Simulation summary

[DFT (r2SCAN)] Rh4Zn3Ge (P4/mmm, no. 123): CIELAB lightness L* = 77, CIELAB a* = -3, b* value = 1, chroma (C*ab) = 3
[DFT (r2SCAN)] K2BiMoO4(PO4) (Ibca, no. 73): splitting of the top two valence bands = 0.00 eV
[DFT (r2SCAN)] CdSO4·H2O (P21/c): elastic constant C11 = 101 GPa, elastic constant C12 = 36.9 GPa, elastic constant C13 = 30.6 GPa, elastic constant C22 = 83.4 GPa, elastic constant C23 = 26.0 GPa, elastic constant C33 = 38.4 GPa
[r²SCAN+rVV10] Na3DyTm2Te6 (C2/m): electron DOS effective mass = 1.3 mₑ, effective density of states in the conduction band at 300 K = 3.7e+19 cm^-3, energy separation to the next conduction band = 0.31 eV, hole effective mass mh* = 0.50 mₑ, hole density-of-states effective mass = 1.1 mₑ, effective density of states for holes at T = 300 K = 2.7e+19 cm^-3
[r²SCAN+rVV10] Fr3RbTe2 (P-4m2, no. 115): splitting of the top two valence bands = 0.01 eV
[DFT (r2SCAN)] Ca4Ce3NpN8 (R-3m, no. 166): effective mass of holes in the a–b plane = 15 mₑ
[DFT (PBEsol)] TiNb2Mo3 (P4/mmm, no. 123): volume per atom = 16.0 A^3/atom
[DFT (r2SCAN)] Nb5W2 (I4/mmm, no. 139), Vac_{W}[0], 35-atom supercell, W-rich conditions: E_f = 3.81 eV
[DFT (r2SCAN)] NbMnNiIr (Pmmm): Mn quadrupolar coupling magnitude = 16.1 MHz, highest nuclear quadrupole resonance frequency of manganese = 4.83 MHz, principal EFG component Vzz at the Ni site = -0.45 ×10²¹ V/m², Ni quadrupolar coupling magnitude = 1.75 MHz, highest nuclear quadrupole resonance frequency of nickel = 0.879 MHz
[r²SCAN+rVV10] C20H40Cl2CoN8O6 (P-1, no. 2): spacing between the uppermost valence band and the next one of like spin = 0.20 eV, energy distance to the opposite-spin VBM = 0.24 eV
[DFT (r2SCAN)] SrB2SiO6 (R-3, no. 148): softest optical mode frequency at q = 0 (negative if unstable) = 140.2 cm⁻¹
[BLYP] Ti2Al (P-62m, no. 189): softest optical mode frequency at q = 0 (negative if unstable) = 150.5 cm⁻¹
[DFT (r2SCAN)] Rb2InGaF6 (R-3, no. 148): effective mass of holes in the a–b plane = 2.1 mₑ, mh* (∥ c) = 2.4 mₑ
[r²SCAN+U] FeCrTi2Si2O10 (C2, no. 5): maximum atomic magnetic moment μ_max = 3.52 μB, Js = 0.00 T, energetic preference for ferromagnetism over the lowest-lying alternative ordering = -81 meV per magnetic atom
[r²SCAN+U+rVV10] SrFe2Cl8 (C2/c, no. 15): energy above the convex hull = 56 meV/atom, density ρ = 2.62 g cm⁻³
[r²SCAN+rVV10] AuIn6Bi2 (P2/m, no. 10): shortest Au–In bond length = 2.80 Å, shortest In–Bi bond length = 3.06 Å
[DFT (r2SCAN)] Sr2Pt2GaAl (Ibam): Im ε_inter at ħω = 3 eV = 7.7, Im ε_inter at ħω = 5 eV = 4.0
[hybrid DFT (HSE06)] Gd3RbK2S6 (C2/m, no. 12): softest optical mode frequency at q = 0 (negative if unstable) = 77.88 cm⁻¹
[r²SCAN+rVV10] Cs4Ga2Se5 (P-1): average QTAIM atomic volume of Cs = 39.3 Å^3, average QTAIM atomic volume of Ga = 14.5 Å^3, average QTAIM atomic volume of Se = 40.7 Å^3
[DFT (r2SCAN)] InAl2NAs2 (P3m1, no. 156), biaxially strained by -3% in the (0001) plane: εzz (z normal to the (0001) plane) = 1.552 %
[DFT (r2SCAN)] amorphous Hf0.8P0.2O2.1 on monolayer WSe2 (remark: a learned potential made the glass; this method failed its lab check): insulator density = 6.860 g cm⁻³, high-frequency dielectric constant of the insulator = 3.369
[HSE06+SOC] marcasite-type RuTe2, p-type transport: Seebeck coefficient (1e+18 cm⁻³ doping, 300 K) = 419 μV/K, Seebeck coefficient (1e+19 cm⁻³ doping, 300 K) = 227 μV/K, Seebeck coefficient (1e+20 cm⁻³ doping, 300 K) = 78 μV/K, Seebeck coefficient (1e+21 cm⁻³ doping, 300 K) = 26 μV/K
[HSE06+D3] ScSbTe3 (R3m), temperature: 300: fraction of the scattering of heat-carrying phonons arising from four-phonon (4ph) processes in an HSE06 Boltzmann transport calculation at 300 K = 7.3 %, mean free path above which phonons carry half of the heat at 300 K (Boltzmann transport, HSE06) = 23.8 nm
[r²SCAN+rVV10 shifted to the HSE06 gap] CuTiPSe5 (P-1, no. 2): computed absorption edge offset above Eg = 0.06 eV, threshold energy for direct absorption of 10 per micrometer = 1.82 eV, absorption coefficient at 589 nm from direct transitions = 16 per μm, limiting efficiency of a 0.5-micrometre-thick solar cell based on the direct absorption spectrum = 21.7 %